First-principles data

Within r2SCAN with HSE06 band edges, a Bi_Sr center in SrBi6O4(PO4)4 [P-1] (in the growth limit that most favours this defect) is found to have a defect formation enthalpy with the Fermi energy at midgap of -1.11 eV.

Pd(111) on LaPO4(010) was studied in r2SCAN+rVV10, where its interface spacing equals 1.94 Å.

TmFe5P3 [Pnma] was studied in DFT (r2SCAN), where its V/N equals 13 Å³/atom.

Within r2SCAN+rVV10, RbLuFeS3 [P21/m] is found to have a VB1–VB2 splitting in the spin channel of the VBM of 0.34 eV.

Be2SSe [P-4m2] (+2% isotropic strain within the (100) plane) was studied in SCAN, where its computed minimum direct energy gap equals 3.164 eV.

Ba2Cu2CmNbO8 [P4/mmm] was studied in DFT (r2SCAN), where its magnitude of the spin contribution to the copper magnetic moment in the presence of SOC equals 0.50 μ_B and its Cm spin moment magnitude (with SOC) equals 6.31 μ_B.

Within DFT (r2SCAN), a (110) slab of Zn13Ga2O16 [I4/mmm] is found to have a surface energy per unit area of 1.4 J/m².

Within DFT (r2SCAN), KNaMg2Ge4O10F2 [C2/m] is found to have an enthalpy of formation of -2.3 eV per atom.